{"compound": "γ-gallium selenide", "system": "two-dimensional crystal, 1-layer slab", "method": "rev-vdW-DF2", "energy of cleavage [J m⁻²]": 0.25}
{"compound": "ReMnS4", "space_group": "P-1", "system": "two-dimensional crystal, 2-layer-thick film", "method": "PBE+D3(BJ)", "remark": "doubtful", "energy of cleavage [J m⁻²]": 0.47}